crystal & symmetry & functional & remark & result \\
\hline
SrCuAsF$_{7}$ & P-1 & r2SCAN meta-GGA & - & density 2.97 g/cm³; energy above competing phases 73 meV/atom; cohesive energy 4.14 eV/atom \\
Ti$_{3}$Pd$_{5}$ & P4/mmm & r2SCAN meta-GGA & - & density 9.12 g/cm³; energy above competing phases -3 meV/atom; cohesive energy 4.94 eV/atom; states at Fermi level 0.57 per eV per atom \\
Nb$_{6}$C$_{5}$P & P-31m & r2SCAN meta-GGA & - & density 7.463 g/cm³; mean distance to the nearest neighbour 2.250 Å; lattice constant a 5.515 Å; lattice constant c 5.479 Å; mean distance from the P site to its 6 nearest neighbours 2.425 Å \\
non-crystalline Al$_{0.54}$P$_{0.23}$Si$_{0.23}$O$_{1.845}$ & - & r²SCAN+rVV10 & a learned potential made the glass & density 2.568 g/cm³; Young's modulus 82.977 GPa; mean coordination of the cations 4.159; mean bond length 1.688 Å; formation energy -2.935 eV/atom \\
Sc5Ni2Ga5 & C2/m & r2SCAN meta-GGA & - & density 5.51 g/cm³ \\
Li$_{2}$Ba$_{3}$B$_{12}$Se$_{3}$ & P-4m2 & r2SCAN meta-GGA & - & density 4.35 g/cm³; energy above competing phases 55 meV/atom; cohesive energy 5.37 eV/atom \\
Sc6Al2O & Fm-3m & BEEF-vdW & - & density 3.27 g/cm³; energy above competing phases 32 meV/atom; states at Fermi level 1.03 per eV per atom \\
Sc$_{3}$Ir$_{3}$SiP$_{2}$ & P-62m & r2SCAN meta-GGA & - & density 9.72 g/cm³; energy above competing phases -76 meV/atom; cohesive energy 6.34 eV/atom; states at Fermi level 0.35 per eV per atom \\
Sn$_{2}$O$_{3}$ & R-3 & optB86b-vdW & - & density 5.53 g/cm³; energy above competing phases 49 meV/atom \\
ordered W$_{0.5}$Mo$_{0.5}$O$_{3}$ & P2$_{1}$/m & r²SCAN+U+rVV10 & - & density 6.36 g/cm³; energy above competing phases 55 meV/atom \\
AuGe$_{2}$ & Cmcm & r2SCAN meta-GGA & - & density 8.74 g/cm³; energy above competing phases 89 meV/atom; cohesive energy 3.64 eV/atom; states at Fermi level 0.21 per eV per atom \\
MgPb$_{3}$S$_{4}$ & P3m1 & HSE06 hybrid DFT & - & density 5.114 g/cm³; mean distance to the nearest neighbour 2.653 Å; lattice constant a 4.125 Å; lattice constant c 17.06 Å; mean distance from the Pb site to its 4 nearest neighbours 2.874 Å \\